DFT results

Within r2SCAN, the Rb-In compound Rb$_{2}$In$_{3}$ (I4/mmm) is found to have a modulus of rigidity of 12.3 GPa, an elastic modulus (E) of 30.5 GPa, a Poisson ratio (ν) of 0.24, a density ρ of 4.49 g/cm³, a bulk modulus B of 18.8 GPa and a Ranganathan–Ostoja-Starzewski anisotropy index of 1.2.